Calculated properties

| compound | symmetry | functional | remark | result |
|---|---|---|---|---|
| Zr6NbGeO16 | C2, monoclinic | GGA-PBE | - | volume of the unit cell 546.5 Å³; number of atoms in the cell 48 |
| Hf4CN | Cmmm, orthorhombic | MS1 | - | unit cell volume 187.4 Å³; number of formula units Z 2 |
| InAlPAs | P3m1, trigonal | GGA-PBEsol | - | cell volume V 96.42 Å³; number of atoms in the cell 4 |
| In2GaAl2As5 | I-4m2, tetragonal | PET-OMAD-S (machine-learned potential) | - | unit cell volume (20 atoms) 497.8 Å³ |
| SrLuAuS3 | Cmcm | PBEsol+D3 | - | unit-cell volume 504.1 Å³; number of formula units Z 4 |
| CNBr | Pmmn, orthorhombic | r2SCAN+D4 | - | cell volume (Z = 2) 132.4 Å³; volume per atom 22.07 Å³ |
| Cu2CdSiS4 | I-42m, tetragonal | MACE-MPA-0+D3(BJ) (machine-learned potential) | - | cell volume (16 atoms) 301.2 Å³ |
| chalcopyrite zinc germanium phosphide | I-42d, tetragonal | DFT-LDA | - | volume of the conventional unit cell (16 atoms) 314.2 Å³ |
| CrC6O6 | Pnma | BLYP | it relaxed far from the starting structure | cell volume (52 atoms) 2733 Å³ |
| wurtzite CdS | P63mc | PBEsol+U | - | volume of the unit cell (4 atoms) 99.46 Å³ |
| Pd3AuBi2Sb6 | R-3, rhombohedral | r²SCAN | - | unit cell volume (hexagonal axes, Z = 3) 874.8 Å³ |
| CsCu3Te3 | Cmcm, orthorhombic | r²SCAN | - | volume of the unit cell (28 atoms) 844.5 Å³; volume per atom 30.16 Å³ |
| VW3O6 | Pc, monoclinic | r2SCAN+U | - | cell volume V 228.4 Å³; number of formula units Z 2; volume per atom 11.42 Å³ |
| YLuPt2In4 | Amm2, orthorhombic | r²SCAN | - | conventional cell volume 347.3 Å³; number of atoms in the cell 16 |
| Ra4IrPt | R-3m, rhombohedral | r²SCAN | - | cell volume V (hexagonal axes) 857.0 Å³; number of atoms in the cell 18 |
| SrYbMg4Sb4 | P2/m | GGA-PBEsol | - | volume of the unit cell (10 atoms) 283.5 Å³ |
| Gd2In | P63/mmc | MACE-MPA-0 (machine-learned potential) | - | unit cell volume 173.6 Å³; number of formula units Z 2 |
| chalcopyrite magnesium germanium arsenide | - | LAK | - | conventional cell volume 409.2 Å³; number of formula units Z 4; volume per atom 25.57 Å³ |
| Cd2Mg2SSe3 | Amm2 | r2SCAN-L | - | cell volume V 424.9 Å³; number of formula units Z 2 |
| Sr6La2Al5Ta3O24 | R-3m | HSE | - | unit cell volume (hexagonal axes, 120 atoms) 1390 Å³; volume per atom 11.58 Å³ |
| PbHg3Te4 | Cm, monoclinic | PET-MAD-S 1.6 (machine-learned potential) | - | cell volume V 610.9 Å³; number of atoms in the cell 16; volume per atom 38.18 Å³ |
| Pd2ZrAl | P63/mmc, hexagonal | r²SCAN | - | unit cell volume (Z = 4) 271.2 Å³; volume per atom 16.95 Å³ |
| Na2NiO2 | I4/mmm, tetragonal | GGA-PBE | - | unit cell volume 196.1 Å³; number of formula units Z 2 |
| Co2Ni2Cu3 | Imm2, orthorhombic | r²SCAN | - | unit cell volume (14 atoms) 154.4 Å³ |
| FrRb3Se2 | P-4m2, tetragonal | HSE03 | - | cell volume V 278.0 Å³; number of atoms in the cell 6 |
| BaPr2MnO5 | P4/mbm, tetragonal | PBE+U | - | cell volume V 275.0 Å³; number of atoms in the cell 18; volume per atom 15.28 Å³ |
| B1 gallium phosphide | - | PET-OMat-S (machine-learned potential) | - | volume of the conventional unit cell 137.5 Å³; number of formula units Z 4 |
| La2RuCuSb4 | P-4m2, tetragonal | GGA-PBE | - | volume of the conventional unit cell (Z = 1) 203.9 Å³ |
| zinc-blende ZnS | - | GGA-PBEsol | - | unit cell volume 153.8 Å³; number of formula units Z 4; volume per atom 19.23 Å³ |
| Na2InPS4 | I-42m | PET-OMat-S (machine-learned potential) | - | unit cell volume (16 atoms) 408.1 Å³ |
| rock-salt thallium chloride | - | HSE | - | conventional cell volume (Z = 4) 276.1 Å³ |
| zirconium nitride | P63/mmc, hexagonal | MACE-MPA-0 (machine-learned potential) | - | unit cell volume (Z = 2) 50.26 Å³; volume per atom 12.56 Å³ |